Compound & Space group & System & measured & Functional & Sommerfeld coefficient [mJ/(mol K²)] \\
\hline
NiCo & P$\bar{6}$m2 & - & - & PBEsol+DMFT & 37.08 \\
Co3NiAl2 & Cm & -0.8% biaxial strain in the (100) plane & - & PBEsol+DMFT & 41.718 \\
CuNi$_5$ & P4/mmm & (110) face, 3.5 Å film & - & PBEsol+DMFT & 167.70 \\
Ni2Co3 & I4/mmm & - & - & PBEsol+DMFT & 162.95 \\
V4ZrS10 & P-3m1 & - & - & PBEsol+DMFT & 71.88 \\
D022 titanium trialuminide (TiAl3) & - & - & - & PBEsol+DMFT & 4.512 \\
BiZnTi & I4/mmm & - & - & PBEsol+DMFT & 7.653 \\
Sn$_4$PdRhBa$_2$ & Amm2 & at 3 GPa & - & PBEsol+DMFT & 8.624 \\
ZnCuNiSr & R3m & - & - & PBEsol+DMFT & 5.280 \\
MoZrHfN$_2$ & Cm & - & - & PBEsol+DMFT & 3.785 \\
hcp Nb & P63/mmc & - & Nb (bcc, Im-3m): Sommerfeld coefficient 7.79 mJ/(mol K²) & PBEsol+DMFT & 3.788 \\
HfMoN2 & P-6 & - & - & PBEsol+DMFT & 2.128 \\